Simulation summary

Fr2BaSrF6 (Fm-3m), +2% biaxial strain in the (111) plane, other dimensions held by r2SCAN → frequency of the lowest Γ-point optical mode (negative values denote imaginary frequencies) -55.04 cm⁻¹
CdZn2S2Se (C222), +1.5% biaxial (001) strain at constant perpendicular cell length by PBEsol → frequency of the lowest Γ-point optical mode (negative values denote imaginary frequencies) 32.45 cm⁻¹
Mg2ZrPt3 (P4/mmm) by MACE-MPA-0 (machine-learned potential) → frequency of the lowest Γ-point optical mode (negative values denote imaginary frequencies) 63.29 cm⁻¹
SiAsS (P-1) by PET-MAD-S 1.6+D3(BJ) (machine-learned potential) → frequency of the lowest Γ-point optical mode (negative values denote imaginary frequencies) 103.1 cm⁻¹
chalcopyrite AgAlSe2, P = 2 GPa by r2SCAN → frequency of the lowest Γ-point optical mode (negative values denote imaginary frequencies) 19.84 cm⁻¹, one-third of the trace of the high-frequency dielectric tensor 6.134, orientationally averaged refractive index in the long-wavelength limit 2.477 [experiment: AgAlSe2 (chalcopyrite, I-42d) at ambient pressure: refractive index 2.47]
NaBO2 (C2/c), on the lattice of AgBO2 by HSE06+D3 → frequency of the lowest Γ-point optical mode (negative values denote imaginary frequencies) 50.13 cm⁻¹
Mo3Al (Cmcm) by PBEsol → frequency of the lowest Γ-point optical mode (negative values denote imaginary frequencies) 104.8 cm⁻¹, electron-phonon coupling constant λ 0.665, electron mean free path at room temperature 2.473 nm
PdPtAgGa (I4/mmm), -1% equibiaxial strain in (001) by MACE-MPA-0 (machine-learned potential) → frequency of the lowest Γ-point optical mode (negative values denote imaginary frequencies) 66.54 cm⁻¹
high-pressure clinoenstatite (MgSiO3) (C2/c), -1.5% equibiaxial strain in (001) by rigid-ion Morse (force field) → frequency of the lowest Γ-point optical mode (negative values denote imaginary frequencies) 102.9 cm⁻¹
VMoF6 (R-3), under uniaxial strain of +0.75% in the [11-20] direction by MACE-MPA-0 (machine-learned potential) → frequency of the lowest Γ-point optical mode (negative values denote imaginary frequencies) 110.1 cm⁻¹
SiGe4C (P3m1) by r2SCAN → frequency of the lowest Γ-point optical mode (negative values denote imaginary frequencies) 69.88 cm⁻¹
TlNO3 (R3m) by r2SCAN (remark: doubtful: it relaxed to a cell whose proportions differ from the given one's by over 8%) → frequency of the lowest Γ-point optical mode (negative values denote imaginary frequencies) 78.83 cm⁻¹
NbTe2Br2 (P-1) by rVV10 → frequency of the lowest Γ-point optical mode (negative values denote imaginary frequencies) 55.71 cm⁻¹
Fe5Li (P4/mmm) by HSE06 → frequency of the lowest Γ-point optical mode (negative values denote imaginary frequencies) -42.35 cm⁻¹
CuGaW2O6 (R3), +1.6% equibiaxial strain in (0001) by r2SCAN → frequency of the lowest Γ-point optical mode (negative values denote imaginary frequencies) -266.5 cm⁻¹
Zr6Cr3Ir2Pd (Cmmm) by SevenNet-0 (machine-learned potential) → frequency of the lowest Γ-point optical mode (negative values denote imaginary frequencies) 40.29 cm⁻¹
Sn4HfS4Se6 (P3m1) by rVV10 → frequency of the lowest Γ-point optical mode (negative values denote imaginary frequencies) 13.07 cm⁻¹
AuBiTe2 (R-3m) by GAM → frequency of the lowest Γ-point optical mode (negative values denote imaginary frequencies) -29.52 cm⁻¹
chalcopyrite BeGeN2 by LDA → frequency of the lowest Γ-point optical mode (negative values denote imaginary frequencies) 258.0 cm⁻¹
FrRb3Br4 (Cmmm) by r2SCAN → frequency of the lowest Γ-point optical mode (negative values denote imaginary frequencies) 26.53 cm⁻¹
GeSb2Te4 (R3m) by LDA → frequency of the lowest Γ-point optical mode (negative values denote imaginary frequencies) 39.31 cm⁻¹
Ag5Pd (P-62m), keeping the Ag5In lattice by PBEsol → frequency of the lowest Γ-point optical mode (negative values denote imaginary frequencies) 65.30 cm⁻¹
Ag2CdZrS4 (I-42m), -1% equibiaxial strain in (100) by PBEsol → frequency of the lowest Γ-point optical mode (negative values denote imaginary frequencies) 28.63 cm⁻¹
CS2 (R-3c), P = 8 GPa by HSE06+D3(BJ) → frequency of the lowest Γ-point optical mode (negative values denote imaginary frequencies) 38.32 cm⁻¹
ZrPt2S3Se3 (P3m1) by rVV10 → frequency of the lowest Γ-point optical mode (negative values denote imaginary frequencies) 25.38 cm⁻¹
HfCr2SiC4 (P3m1) by PBEsol → frequency of the lowest Γ-point optical mode (negative values denote imaginary frequencies) 81.13 cm⁻¹
chalcopyrite ZnGeAs2, +2.4% equibiaxial strain in (110) by PBEsol → frequency of the lowest Γ-point optical mode (negative values denote imaginary frequencies) 69.91 cm⁻¹
TiWAl (P63/mmc) by PBEsol → frequency of the lowest Γ-point optical mode (negative values denote imaginary frequencies) 27.25 cm⁻¹
CsRbCa2Sb2 (P4mm), keeping the CsRbCa2Bi2 lattice by PBEsol → frequency of the lowest Γ-point optical mode (negative values denote imaginary frequencies) 41.22 cm⁻¹, one-third of the trace of the high-frequency dielectric tensor 6.307, orientationally averaged refractive index in the long-wavelength limit 2.511, refractive index difference ne − no -0.159
Y2PdAg (P4/mmm), +1% equibiaxial strain in (110) by PET-OMat-S (machine-learned potential) → frequency of the lowest Γ-point optical mode (negative values denote imaginary frequencies) 73.03 cm⁻¹
Mo2RhAg (Pmmm), on the lattice of Mo2RhNi by r2SCAN → frequency of the lowest Γ-point optical mode (negative values denote imaginary frequencies) 126.3 cm⁻¹
Sr7CaAs4 (R3m) by HSE06 → frequency of the lowest Γ-point optical mode (negative values denote imaginary frequencies) 49.42 cm⁻¹